First-principles data

1. bilayer MgBr2: r²SCAN+rVV10 (remark: this method failed a lab check: normal stiffness) interlayer normal stiffness 38.3 GPa/nm
2. bilayer Ta2PtSe7: r²SCAN+rVV10 interlayer normal stiffness 58.7 GPa/nm, tangential interface stiffness (K_t) 15.0 GPa/nm, interlayer gap measured between outermost atom centers 0.783 angstrom